First-principles data

Compound  Symmetry  System  Functional  Remark  Result
GaN  -  defect pair of a P atom occupying a N lattice site and a F atom occupying a N lattice site  hybrid DFT (HSE06)  -  net spin magnetic moment ms at defect charge +2 0 μB; net spin magnetic moment ms at defect charge 0 0 μB
MgO  -  defect pair of a Li atom occupying a Mg lattice site and a F atom occupying an O lattice site  hybrid DFT (HSE06)  -  net spin magnetic moment ms at defect charge 0 0 μB
c-BN  -  defect pair of a Si atom occupying a B lattice site and a S atom occupying a N lattice site  hybrid DFT (HSE06)  -  net spin magnetic moment ms at defect charge +2 0 μB; net spin magnetic moment ms at defect charge +1 1 μB; net spin magnetic moment ms at defect charge 0 0 μB
Ge  -  defect pair of the Li interstitial and Ga on a lattice site  hybrid DFT (HSE06)  -  net spin magnetic moment ms at defect charge 0 0 μB
cubic Sc2O3  -  defect pair of the H interstitial and an O vacancy  hybrid DFT (HSE06)  the atom fills the vacancy  net spin magnetic moment ms at defect charge +1 0 μB; net spin magnetic moment ms at defect charge 0 1 μB
monoclinic HfO2  P21/c  In on Hf's site next to Sr on Hf's site  hybrid DFT (HSE06)  the host may rearrange around In_Hf–Sr_Hf(-1)  net spin magnetic moment ms at defect charge -1 0 μB
θ-Al2O3  -  defect pair of the H interstitial and an Al vacancy  hybrid DFT (HSE06)  another spin is within 0.1 eV  net spin magnetic moment ms at defect charge +1 3 μB
alpha-quartz SiO2  P3221  P on Si's site next to a vacancy of O  hybrid DFT (HSE06)  -  net spin magnetic moment ms at defect charge +1 0 μB; net spin magnetic moment ms at defect charge 0 1 μB
beta-Ga2O3  C2/m  defect pair of a Si atom occupying a Ga lattice site and a Be atom occupying a Ga lattice site  hybrid DFT (HSE06)  -  net spin magnetic moment ms at defect charge +1 1 μB; net spin magnetic moment ms at defect charge 0 0 μB
alpha-SnO  P4/nmm  defect pair of a Ga atom occupying a Sn lattice site and a F atom occupying an O lattice site  hybrid DFT (HSE06)  -  net spin magnetic moment ms at defect charge +2 0 μB; net spin magnetic moment ms at defect charge 0 0 μB
α-quartz GeO2  P3121  Al on Ge's site next to a vacancy of O  hybrid DFT (HSE06)  -  net spin magnetic moment ms at defect charge +1 0 μB; net spin magnetic moment ms at defect charge 0 1 μB; net spin magnetic moment ms at defect charge -1 0 μB
β-Si3N4  P63/m  defect pair of a C atom occupying a Si lattice site and an Al atom occupying a Si lattice site  hybrid DFT (HSE06)  the host may rearrange around Al_Si–C_Si(+1)  net spin magnetic moment ms at defect charge +1 2 μB
ceria (CeO2)  Fm-3m  Sc on Ce's site  hybrid DFT (HSE06)  -  net spin magnetic moment ms at defect charge -1 0 μB
GaP  -  defect pair of a S atom occupying a P lattice site and a Cd atom occupying a Ga lattice site  hybrid DFT (HSE06)  -  net spin magnetic moment ms at defect charge 0 0 μB
AlN  -  defect pair of a Si atom occupying an Al lattice site and a Li atom occupying an Al lattice site  hybrid DFT (HSE06)  -  net spin magnetic moment ms at defect charge 0 1 μB; net spin magnetic moment ms at defect charge -1 0 μB
zincblende Si0.5Ge0.5  -  defect pair of the H interstitial and an As atom occupying a Si lattice site, alloy in an ordered configuration  hybrid DFT (HSE06)  As_Si–H_i(0) can rearrange into a lower defect; As_Si–H_i can rearrange into a lower defect  net spin magnetic moment ms at defect charge 0 0 μB
cubic diamond (C)  -  defect pair of Be on a lattice site and As on a lattice site  hybrid DFT (HSE06)  -  net spin magnetic moment ms at defect charge +1 0 μB; net spin magnetic moment ms at defect charge 0 1 μB; net spin magnetic moment ms at defect charge -1 0 μB
rutile SnO2  -  defect pair of the H interstitial and a F atom occupying an O lattice site  hybrid DFT (HSE06)  -  net spin magnetic moment ms at defect charge +2 0 μB
2H-WS2  P63/mmc  defect pair of a W vacancy and a Cl atom occupying a S lattice site  hybrid DFT (HSE06)  -  net spin magnetic moment ms at defect charge 0 1 μB; net spin magnetic moment ms at defect charge -2 1 μB
CuAu-I ordered InGaAs2  P-4m2  S on As's site next to interstitial H, an ordered alloy  hybrid DFT (HSE06)  -  net spin magnetic moment ms at defect charge +2 0 μB; net spin magnetic moment ms at defect charge 0 0 μB
InP  -  defect pair of a Zn atom occupying an In lattice site and a Zn atom occupying an In lattice site  hybrid DFT (HSE06)  the host may rearrange around Zn_In–Zn_In(0)  net spin magnetic moment ms at defect charge 0 0 μB
diamond cubic Si  Fd-3m  Ge on Si's site next to interstitial H  hybrid DFT (HSE06)  -  net spin magnetic moment ms at defect charge +1 0 μB; net spin magnetic moment ms at defect charge -1 0 μB
CdTe  -  defect pair of an As atom occupying a Te lattice site and an As atom occupying a Te lattice site  hybrid DFT (HSE06)  a lower state of As_Te–As_Te(+1) may be missing  net spin magnetic moment ms at defect charge +1 1 μB
cubic In2O3  -  defect pair of a Si atom occupying an In lattice site and a F atom occupying an O lattice site  hybrid DFT (HSE06)  -  net spin magnetic moment ms at defect charge +2 0 μB